{"formula": "tetragonal Nb4N5", "sg": "#87", "xc": "PBEsol", "cell volume V [Å³]": 198.7, "number of atoms in the cell": 18}
{"formula": "orthorhombic TiSiO4", "sg": "#65", "xc": "vdW-DF3-opt1", "cell volume V (Z = 2) [Å³]": 109.6}
{"formula": "trigonal PtSeTe", "sg": "#156", "xc": "PET-MAD-S 1.6 (machine-learned potential)", "remark": "doubtful: it relaxed to a cell whose proportions differ from the given one's by over 8%", "cell volume V (3 atoms) [Å³]": 72.39, "volume per atom [Å³]": 24.13}
{"formula": "rhombohedral LuHBr", "sg": "#166", "xc": "r2SCAN+rVV10", "cell volume V (hexagonal axes) [Å³]": 334.6, "number of formula units Z": 6}
{"formula": "tetragonal SrNbNiAs2", "sg": "#119", "xc": "PBEsol", "cell volume V [Å³]": 200.9, "number of formula units Z": 2, "volume per atom [Å³]": 20.09}
{"formula": "monoclinic C5FeO5", "sg": "#15", "xc": "rVV10", "cell volume V [Å³]": 666.7, "number of atoms in the cell": 44, "volume per atom [Å³]": 15.15}
{"formula": "monoclinic Mg3CdHgSeTe4", "sg": "#8", "xc": "r2SCAN", "cell volume V [Å³]": 659.2, "number of atoms in the cell": 20, "volume per atom [Å³]": 32.96}
{"formula": "tetragonal Ga2GeS", "sg": "#122", "xc": "vdW-DF2", "cell volume V (16 atoms) [Å³]": 414.8}
{"formula": "Hf2Sn2Se3S5", "sg": "Cm", "xc": "SevenNet-l3i5+D3(BJ) (machine-learned potential)", "cell volume V [Å³]": 561.5, "number of formula units Z": 2, "volume per atom [Å³]": 23.39}
{"formula": "hexagonal ScNbB4", "sg": "#191", "xc": "PBEsol", "cell volume V (Z = 1) [Å³]": 56.04, "volume per atom [Å³]": 9.340}
{"formula": "NaAg5As2S8", "sg": "Pm", "xc": "PBEsol", "cell volume V [Å³]": 358.2, "number of atoms in the cell": 16}
{"formula": "orthorhombic Sr2ScNbO6", "sg": "#38", "xc": "MACE-MPA-0 (machine-learned potential)", "cell volume V [Å³]": 279.0, "number of formula units Z": 2}